AgHg$_2$BS$_4$ [Pmn2$_1$]
functional: r²SCAN
mean Ag on-site force constant: 41 N/m
mean Hg on-site force constant: 69 N/m
mean B on-site force constant: 205 N/m
mean S on-site force constant: 155 N/m

YCrOTe$_2$ [C2/m]
functional: r²SCAN
mean Y on-site force constant: 130 N/m
mean Cr on-site force constant: 135 N/m
mean O on-site force constant: 146 N/m
mean Te on-site force constant: 94 N/m